DFT results

CaMnIn4S8 (R3m) by r2SCAN -> electric field gradient V_zz at Ca 0.72 ×10²¹ V/m², EFG asymmetry parameter η at the Ca site 0.00, magnitude of the Ca quadrupole coupling constant 0.714 MHz, highest pure quadrupole resonance frequency of calcium 0.153 MHz, electric field gradient V_zz at Mn -0.14 ×10²¹ V/m², EFG asymmetry parameter η at the Mn site 0.20
RhOF (No. 59) by r2SCAN+rVV10 -> electric field gradient V_zz at Rh 1.61 ×10²¹ V/m², EFG asymmetry parameter η at the Rh site 0.13, electric field gradient V_zz at O -3.16 ×10²¹ V/m², EFG asymmetry parameter η at the O site 0.73, magnitude of the O quadrupole coupling constant 1.96 MHz, highest pure quadrupole resonance frequency of oxygen 0.541 MHz
C10H14Br2Ru (No. 2) by r2SCAN+rVV10 -> electric field gradient V_zz at Ru 9.31 ×10²¹ V/m², EFG asymmetry parameter η at the Ru site 0.63, magnitude of the Ru quadrupole coupling constant 104 MHz, highest pure quadrupole resonance frequency of ruthenium 29.1 MHz
InAl2As3 (Cc) by r2SCAN+rVV10 -> electric field gradient V_zz at In 0.97 ×10²¹ V/m², EFG asymmetry parameter η at the In site 0.74, magnitude of the In quadrupole coupling constant 18.2 MHz, highest pure quadrupole resonance frequency of indium 2.89 MHz
CdPbSrO2Cl2 (No. 8) by r2SCAN -> electric field gradient V_zz at Cd -29.3 ×10²¹ V/m², EFG asymmetry parameter η at the Cd site 0.07
Bi3GaZr2 (No. 115) by r2SCAN -> electric field gradient V_zz at Zr 1.57 ×10²¹ V/m², EFG asymmetry parameter η at the Zr site 0.33, magnitude of the Zr quadrupole coupling constant 6.68 MHz, highest pure quadrupole resonance frequency of zirconium 1.97 MHz, electric field gradient V_zz at Ga -11.0 ×10²¹ V/m², EFG asymmetry parameter η at the Ga site 0.00
Ba2SiS4 (P21/m) by r2SCAN+rVV10 -> electric field gradient V_zz at Si 0.56 ×10²¹ V/m², EFG asymmetry parameter η at the Si site 0.83
Ca3Pd2Ag2 (Cmmm) by r2SCAN -> electric field gradient V_zz at Pd 9.26 ×10²¹ V/m², EFG asymmetry parameter η at the Pd site 0.74, magnitude of the Pd quadrupole coupling constant 148 MHz, highest pure quadrupole resonance frequency of palladium 40.8 MHz, electric field gradient V_zz at Ag -9.89 ×10²¹ V/m², EFG asymmetry parameter η at the Ag site 0.06
C7H14ClN10NdO6 (No. 2) by r2SCAN+rVV10 -> electric field gradient V_zz at Cl -3.46 ×10²¹ V/m², EFG asymmetry parameter η at the Cl site 0.94, magnitude of the Cl quadrupole coupling constant 6.84 MHz, highest pure quadrupole resonance frequency of chlorine 3.89 MHz
Sc3Se (No. 62) by r2SCAN -> electric field gradient V_zz at Se -4.29 ×10²¹ V/m², EFG asymmetry parameter η at the Se site 0.98
Tl3(SeO4)F (P-43m) by r2SCAN -> electric field gradient V_zz at Tl -2.62 ×10²¹ V/m², EFG asymmetry parameter η at the Tl site 0.00, electric field gradient V_zz at Se 0.00 ×10²¹ V/m², electric field gradient V_zz at O 16.8 ×10²¹ V/m², EFG asymmetry parameter η at the O site 0.00, magnitude of the O quadrupole coupling constant 10.4 MHz
NbP2Se6 (No. 1) by r2SCAN+rVV10 -> electric field gradient V_zz at Nb 8.02 ×10²¹ V/m², EFG asymmetry parameter η at the Nb site 0.26, magnitude of the Nb quadrupole coupling constant 62.0 MHz, highest pure quadrupole resonance frequency of niobium 10.3 MHz
AuYS2 (No. 62) by r2SCAN -> electric field gradient V_zz at Y 1.64 ×10²¹ V/m², EFG asymmetry parameter η at the Y site 0.22
Sn3NiY (No. 57) by r2SCAN -> electric field gradient V_zz at Y 1.78 ×10²¹ V/m², EFG asymmetry parameter η at the Y site 0.92, electric field gradient V_zz at Ni 1.31 ×10²¹ V/m², EFG asymmetry parameter η at the Ni site 0.77, magnitude of the Ni quadrupole coupling constant 5.14 MHz, highest pure quadrupole resonance frequency of nickel 2.82 MHz
strontium vanadate fluorapatite (SVAP) by r2SCAN -> electric field gradient V_zz at V -2.13 ×10²¹ V/m², EFG asymmetry parameter η at the V site 0.37, magnitude of the V quadrupole coupling constant 2.67 MHz, highest pure quadrupole resonance frequency of vanadium 0.565 MHz, electric field gradient V_zz at F -1.05 ×10²¹ V/m², EFG asymmetry parameter η at the F site 0.00
cesium hexachlororhenate (No. 225) by r2SCAN+rVV10 -> electric field gradient V_zz at Cs 0.034 ×10²¹ V/m², EFG asymmetry parameter η at the Cs site 0.00, magnitude of the Cs quadrupole coupling constant 0.0028 MHz, highest pure quadrupole resonance frequency of cesium 0.0006 MHz, electric field gradient V_zz at Cl 14.5 ×10²¹ V/m², EFG asymmetry parameter η at the Cl site 0.00
Mg2WRh5B2 (P4/mbm) by r2SCAN -> electric field gradient V_zz at Mg -0.23 ×10²¹ V/m², EFG asymmetry parameter η at the Mg site 0.67, magnitude of the Mg quadrupole coupling constant 1.13 MHz, highest pure quadrupole resonance frequency of magnesium 0.315 MHz, electric field gradient V_zz at W -22.5 ×10²¹ V/m², EFG asymmetry parameter η at the W site 0.00
Pt5Rh4Mn4 (No. 87) by r2SCAN -> electric field gradient V_zz at Mn -1.26 ×10²¹ V/m², EFG asymmetry parameter η at the Mn site 0.27, magnitude of the Mn quadrupole coupling constant 10.1 MHz, highest pure quadrupole resonance frequency of manganese 2.98 MHz, electric field gradient V_zz at Rh -1.84 ×10²¹ V/m²
LaTlK2I6 (No. 146) by r2SCAN+rVV10 -> electric field gradient V_zz at Tl 3.13 ×10²¹ V/m², EFG asymmetry parameter η at the Tl site 0.00, electric field gradient V_zz at La -0.168 ×10²¹ V/m², EFG asymmetry parameter η at the La site 0.00, magnitude of the La quadrupole coupling constant 0.837 MHz, highest pure quadrupole resonance frequency of lanthanum 0.179 MHz
Pb2Ga2Ba3 (No. 71) by r2SCAN -> electric field gradient V_zz at Ga -3.70 ×10²¹ V/m², EFG asymmetry parameter η at the Ga site 0.56, magnitude of the Ga quadrupole coupling constant 15.3 MHz, highest pure quadrupole resonance frequency of gallium 8.04 MHz, electric field gradient V_zz at Pb -30.1 ×10²¹ V/m², EFG asymmetry parameter η at the Pb site 0.67
Cr5Te4Se4 (No. 12) by r2SCAN -> electric field gradient V_zz at Te 9.75 ×10²¹ V/m², EFG asymmetry parameter η at the Te site 0.76
Rh6BaGe3Si (No. 187) by r2SCAN -> electric field gradient V_zz at Ba 0.96 ×10²¹ V/m², EFG asymmetry parameter η at the Ba site 0.00, magnitude of the Ba quadrupole coupling constant 5.47 MHz, highest pure quadrupole resonance frequency of barium 2.74 MHz, electric field gradient V_zz at Ge 8.24 ×10²¹ V/m², EFG asymmetry parameter η at the Ge site 0.04
Li5MoO5 (C2/m) by r2SCAN+U -> electric field gradient V_zz at Mo -4.96 ×10²¹ V/m², EFG asymmetry parameter η at the Mo site 0.03, magnitude of the Mo quadrupole coupling constant 2.64 MHz, highest pure quadrupole resonance frequency of molybdenum 0.791 MHz
CrMgKF6 (No. 163) by r2SCAN+U -> electric field gradient V_zz at K -1.98 ×10²¹ V/m², EFG asymmetry parameter η at the K site 0.00, magnitude of the K quadrupole coupling constant 2.89 MHz, highest pure quadrupole resonance frequency of potassium 1.44 MHz, electric field gradient V_zz at Mg 0.60 ×10²¹ V/m², EFG asymmetry parameter η at the Mg site 0.00
NpKF4 (No. 65) by r2SCAN+U -> electric field gradient V_zz at K -2.02 ×10²¹ V/m², EFG asymmetry parameter η at the K site 0.07, magnitude of the K quadrupole coupling constant 2.94 MHz, highest pure quadrupole resonance frequency of potassium 1.47 MHz, electric field gradient V_zz at F 2.64 ×10²¹ V/m², EFG asymmetry parameter η at the F site 0.93
Ga2Fe2La2C (No. 12) by r2SCAN -> electric field gradient V_zz at Ga 7.25 ×10²¹ V/m², EFG asymmetry parameter η at the Ga site 0.93, magnitude of the Ga quadrupole coupling constant 30.0 MHz, highest pure quadrupole resonance frequency of gallium 17.0 MHz, electric field gradient V_zz at C -2.53 ×10²¹ V/m², EFG asymmetry parameter η at the C site 0.21
BaS2 (I4/mcm) by r2SCAN+rVV10 -> electric field gradient V_zz at Ba -1.87 ×10²¹ V/m², EFG asymmetry parameter η at the Ba site 0.00, magnitude of the Ba quadrupole coupling constant 10.7 MHz, highest pure quadrupole resonance frequency of barium 5.33 MHz, electric field gradient V_zz at S 26.6 ×10²¹ V/m², EFG asymmetry parameter η at the S site 0.02
CuTi4Ge3 (No. 140) by r2SCAN -> electric field gradient V_zz at Ti -1.91 ×10²¹ V/m², EFG asymmetry parameter η at the Ti site 0.61, magnitude of the Ti quadrupole coupling constant 11.4 MHz, highest pure quadrupole resonance frequency of titanium 2.35 MHz, electric field gradient V_zz at Cu -2.07 ×10²¹ V/m², EFG asymmetry parameter η at the Cu site 0.00
lead monoxide (No. 62) by r2SCAN+rVV10 -> electric field gradient V_zz at Pb -44.5 ×10²¹ V/m², EFG asymmetry parameter η at the Pb site 0.17, electric field gradient V_zz at O -2.20 ×10²¹ V/m², EFG asymmetry parameter η at the O site 0.69, magnitude of the O quadrupole coupling constant 1.36 MHz, highest pure quadrupole resonance frequency of oxygen 0.380 MHz
Ca2BaAs2 (No. 164) by r2SCAN+rVV10 -> electric field gradient V_zz at Ba -0.98 ×10²¹ V/m², EFG asymmetry parameter η at the Ba site 0.00, magnitude of the Ba quadrupole coupling constant 5.58 MHz, highest pure quadrupole resonance frequency of barium 2.79 MHz, electric field gradient V_zz at Ca 1.23 ×10²¹ V/m², EFG asymmetry parameter η at the Ca site 0.00
K4RhSbCl12 (P4/mmm) by r2SCAN+rVV10 -> electric field gradient V_zz at Sb 1.25 ×10²¹ V/m², EFG asymmetry parameter η at the Sb site 0.00, magnitude of the Sb quadrupole coupling constant 16.5 MHz, highest pure quadrupole resonance frequency of antimony 4.94 MHz
HgLaRb2F8 (No. 2) by r2SCAN -> electric field gradient V_zz at Rb -7.48 ×10²¹ V/m², EFG asymmetry parameter η at the Rb site 0.30, magnitude of the Rb quadrupole coupling constant 24.1 MHz, highest pure quadrupole resonance frequency of rubidium 12.2 MHz, electric field gradient V_zz at La 17.7 ×10²¹ V/m², EFG asymmetry parameter η at the La site 0.55